Computed values

Within r²SCAN shifted to the HSE06 gap, monoclinic Sr2AmSbO6 (P2_1/c) is found to have a 589 nm index of refraction with vibration direction nearly normal to (001) of 1.95, a 589 nm refractive index along an indicatrix axis inclined at 9° to a of 1.96 and a refractive index nb at 589 nm of 1.98.

monoclinic AgHgSbSe2 (P2_1/m) was studied in r²SCAN+rVV10 shifted to the HSE06 gap, where its refractive index nb at 589 nm equals 3.10, its refractive index at 44° from [001] at a wavelength of 589 nm equals 3.34 and its 589 nm refractive index along an indicatrix axis inclined at 37° to a equals 3.80.

Within r²SCAN+rVV10 shifted to the HSE06 gap, hexagonal RbCdAs (P6_3/mmc) is found to have a refractive index perpendicular to the c axis at 589 nm of 3.02 and a refractive index along the c axis at 589 nm of 2.48.

Within r²SCAN+U shifted to the HSE06 gap, inverse spinel NiMn2O4 (Imma) is found to have an a-axis refractive index at 589 nm of 2.77, a refractive index nb at 589 nm of 3.54 and a refractive index along the c axis at 589 nm of 3.11.

tetragonal CaLa2ThN4 (I4/mmm) was studied in r²SCAN shifted to the HSE06 gap with spin–orbit coupling, where its refractive index perpendicular to the c axis at 589 nm equals 3.02 and its refractive index along the c axis at 589 nm equals 2.99.

Within r²SCAN shifted to the HSE06 gap, orthorhombic Y2GeO5 (Pnma) is found to have an a-axis refractive index at 589 nm of 1.89, a refractive index nb at 589 nm of 1.90 and a refractive index along the c axis at 589 nm of 1.90. As measured, Y2GeO5 (phase not stated) has a refractive index of 1.848.

Within r²SCAN+rVV10 shifted to the HSE06 gap, C8H5CuN7O2 (P-1) is found to have a principal refractive index at 589 nm (20° from b) of 1.64, a 589 nm refractive index along an indicatrix axis inclined at 3° to a of 1.82 and an index of refraction at 589 nm for light polarized perpendicular to the ab-plane of 2.01.

Within r²SCAN+rVV10 shifted to the HSE06 gap, orthorhombic K4Cu2SbAs (Amm2) is found to have an a-axis refractive index at 589 nm of 3.24, a refractive index nb at 589 nm of 2.60 and a refractive index along the c axis at 589 nm of 3.11.

orthorhombic C4H5BrN2S (Pca2_1) was studied in r²SCAN+rVV10 shifted to the HSE06 gap, where its a-axis refractive index at 589 nm equals 2.16, its refractive index nb at 589 nm equals 1.84 and its refractive index along the c axis at 589 nm equals 1.98.

monoclinic Ca2SnGeTe4 (P2/m) was studied in r²SCAN+rVV10 shifted to the HSE06 gap, where its 589 nm index of refraction with vibration direction nearly normal to (001) equals 3.99, its refractive index nb at 589 nm equals 4.47 and its 589 nm refractive index along an indicatrix axis inclined at 5° to a equals 4.56.

Within r²SCAN+rVV10 shifted to the HSE06 gap, tetragonal Ba8H2As4O (I4/mmm) is found to have a refractive index perpendicular to the c axis at 589 nm of 3.18 and a refractive index along the c axis at 589 nm of 3.38.

Within r²SCAN+rVV10 shifted to the HSE06 gap, orthorhombic K4SrP2S8 (Ibam) is found to have an a-axis refractive index at 589 nm of 2.06, a refractive index nb at 589 nm of 2.11 and a refractive index along the c axis at 589 nm of 2.06.

Within r²SCAN shifted to the HSE06 gap, orthorhombic Ba4FeGa2S6F4 (Pnma) is found to have an a-axis refractive index at 589 nm of 2.02, a refractive index nb at 589 nm of 1.97 and a refractive index along the c axis at 589 nm of 2.04.

Within r²SCAN+rVV10 shifted to the HSE06 gap, tetragonal Rb2OsBr6 (I4/mmm) is found to have a refractive index perpendicular to the c axis at 589 nm of 2.21 and a refractive index along the c axis at 589 nm of 2.46.

Within r²SCAN shifted to the HSE06 gap with spin–orbit coupling, Ca3USc2As6 (C2/m) is found to have an index of refraction at 589 nm for light polarized perpendicular to the ab-plane of 3.98, a refractive index nb at 589 nm of 4.32 and an a-axis refractive index at 589 nm of 4.40.

Within r²SCAN+rVV10 shifted to the HSE06 gap, monoclinic DyBr3 (C2/m) is found to have an index of refraction at 589 nm for light polarized perpendicular to the ab-plane of 1.89, an a-axis refractive index at 589 nm of 1.92 and a refractive index nb at 589 nm of 1.92.